| formula | space group | case | method | calculated fundamental gap including spin–orbit effects [eV] | calculated bandgap bowing coefficient b [eV] |
|---|---|---|---|---|---|
| MgxZn1−xSe (x = 0.896) | P6_3mc, hexagonal | random-alloy phase | hybrid DFT (HSE06) | 3.43 | 0.34 |